DFT results

We ran DFT-r2SCAN on La2NiPdAs2 (P-6m2, no. 187) and found that its energy above the convex hull is 48 meV per atom, its cohesive energy E_c is 4.99 eV per atom, its electronic density of states at the Fermi level N(E_F) is 0.22 per eV per atom, its unrenormalised electronic heat capacity coefficient is 3.06 mJ/(mol K²) and its density ρ is 7.60 g/cm³.

When Li3GaSiO5 (Pna2_1, no. 33) is calculated with DFT-r2SCAN, the phonon contribution to the entropy (T = 50 K) is 5 J/(mol K), the phonon contribution to the entropy (T = 100 K) is 24 J/(mol K), the phonon contribution to the entropy (T = 200 K) is 83 J/(mol K), the phonon contribution to the entropy (T = 298 K) is 141 J/(mol K), the phonon contribution to the entropy (T = 600 K) is 280 J/(mol K) and the phonon contribution to the entropy (T = 1000 K) is 398 J/(mol K).

We ran DFT-r2SCAN on CoNiPd3 (P21/m) and found that its energy above the convex hull is 34 meV per atom, its cohesive energy E_c is 4.33 eV per atom, its electronic density of states at the Fermi level N(E_F) is 0.91 per eV per atom, its unrenormalised electronic heat capacity coefficient is 10.75 mJ/(mol K²) and its density ρ is 10.8 g/cm³.

We ran DFT-r2SCAN on MgPd3 (Pmmn) and found that its energy above the convex hull is 14 meV per atom, its cohesive energy E_c is 3.96 eV per atom, its electronic density of states at the Fermi level N(E_F) is 0.60 per eV per atom, its unrenormalised electronic heat capacity coefficient is 5.64 mJ/(mol K²) and its density ρ is 9.34 g/cm³.

We ran r²SCAN+rVV10 on amorphous Ga0.29In0.29Sn0.29Zn0.13O1.58 (remark: a learned potential made the glass) and found that its S_vib(300 K) is 2.50 k_B per atom and its ZPE is 65.7 meV per atom.

We ran PBEsol+DMFT on Co4In3Sn2Sb (P3m1) and found that its γ is 30.18 mJ/(mol K²).

We ran PBEsol+DMFT on Hf3Ru6In2Ga (Immm) and found that its γ is 32.30 mJ/(mol K²).

When Gd2AsCl2 (P-3m1, no. 164) is calculated with r²SCAN+rVV10, the energy above the convex hull is 0.0 meV per atom, the cohesive energy E_c is 5.04 eV per atom, the electronic density of states at the Fermi level N(E_F) is 0.30 per eV per atom, the unrenormalised electronic heat capacity coefficient is 3.55 mJ/(mol K²) and the density ρ is 5.84 g/cm³.

We ran DFT-r2SCAN on ZrZn2 (P6/mmm, no. 191) and found that its energy above the convex hull is 23 meV per atom, its cohesive energy E_c is 3.23 eV per atom, its electronic density of states at the Fermi level N(E_F) is 0.69 per eV per atom, its unrenormalised electronic heat capacity coefficient is 4.89 mJ/(mol K²) and its density ρ is 7.22 g/cm³. In experiments on ZrZn2 (cubic, Fd-3m), the density is 7.16 g/cm³. In experiments on ZrZn2 (phase not stated), the Sommerfeld coefficient is 39.9 mJ/(mol K²) (polycrystal, annealed sputtered material, possible ZrZn3 second phase, ac calorimetry).

We ran DFT-r2SCAN on VMn4Co10Si5 (R-3m) and found that its energy above the convex hull is 0.0 meV per atom, its cohesive energy E_c is 4.90 eV per atom, its electronic density of states at the Fermi level N(E_F) is 0.26 per eV per atom, its unrenormalised electronic heat capacity coefficient is 12.0 mJ/(mol K²) and its density ρ is 7.57 g/cm³.

When Cd2P3Cl (C2/c, no. 15) is calculated with DFT-r2SCAN, the phonon contribution to the entropy (T = 50 K) is 31.2 J/(mol K), the phonon contribution to the entropy (T = 100 K) is 76.8 J/(mol K), the phonon contribution to the entropy (T = 200 K) is 148.2 J/(mol K), the phonon contribution to the entropy (T = 298 K) is 199.2 J/(mol K), the phonon contribution to the entropy (T = 600 K) is 297.6 J/(mol K) and the phonon contribution to the entropy (T = 1000 K) is 372.6 J/(mol K).

When PdP2 (C2/c, no. 15) is calculated with PET-OMAD-S (machine-learned potential), the lowest zone-centre optic mode frequency (negative when imaginary) is 121.0 1/cm, the linear CTE α_avg (300 K) is 4.773 ppm/K, the average Grüneisen parameter at 300 K is 0.683, the C_p at 300 K is 63.57 J/(mol K) and the absolute entropy at 298.15 K is 70.47 J/(mol K).

When NbPd3Au5 (Imm2, no. 44) is calculated with PBEsol+DMFT, the γ is 22.212 mJ/(mol K²).

When Y3Ru2Cu (P4/mmm, no. 123) is calculated with DFT-r2SCAN, the energy above the convex hull is 7 meV per atom, the cohesive energy E_c is 5.13 eV per atom, the electronic density of states at the Fermi level N(E_F) is 0.53 per eV per atom, the unrenormalised electronic heat capacity coefficient is 7.56 mJ/(mol K²) and the density ρ is 7.36 g/cm³.

When NiPSiO (Pmc2_1, no. 26) (on the lattice of MnPSiO) is calculated with PBEsol+DMFT, the γ is 27.100 mJ/(mol K²).

When PdAuZn (Cm, no. 8) is calculated with DFT-r2SCAN, the energy above the convex hull is 31 meV per atom, the cohesive energy E_c is 3.37 eV per atom, the electronic density of states at the Fermi level N(E_F) is 0.21 per eV per atom, the unrenormalised electronic heat capacity coefficient is 1.50 mJ/(mol K²), the density ρ is 13.34 g/cm³ and the ΔH_f (incl. SOC) is -0.381 eV per atom.